r2SCAN+rVV10 shifted to the HSE06 gap gives C10H19NO6 (space group P1) an onset of direct absorption at 1 per μm of 6.80 eV, a calculated onset above band gap of 0.09 eV, an onset of direct absorption at 10 per μm of 7.07 eV, a direct absorption at 589 nm of 0.00 per μm and an efficiency of an ideal solar cell 0.5 μm thick by direct absorption of 0.0 %.
r2SCAN shifted to the HSE06 gap gives F4 La2 Se1 (space group R-3m) an onset of direct absorption at 1 per μm of 4.27 eV, a calculated onset above band gap of 0.01 eV, an onset of direct absorption at 10 per μm of 4.51 eV, a direct absorption at 589 nm of 0.00 per μm and an efficiency of an ideal solar cell 0.5 μm thick by direct absorption of 0.0 %.
r2SCAN+rVV10 shifted to the HSE06 gap gives Bi2 Br9 Cs1 K2 (space group P321) an onset of direct absorption at 1 per μm of 3.18 eV, a calculated onset above band gap of 0.05 eV, an onset of direct absorption at 10 per μm of 3.48 eV, a direct absorption at 589 nm of 0.00 per μm and an efficiency of an ideal solar cell 0.5 μm thick by direct absorption of 2.8 %.
r2SCAN shifted to the HSE06 gap gives β-Ga2O3 (space group C2/m) an onset of direct absorption at 1 per μm of 4.28 eV, a calculated onset above band gap of 0.09 eV, an onset of direct absorption at 10 per μm of 5.39 eV, a direct absorption at 589 nm of 0.00 per μm and an efficiency of an ideal solar cell 0.5 μm thick by direct absorption of 0.0 %.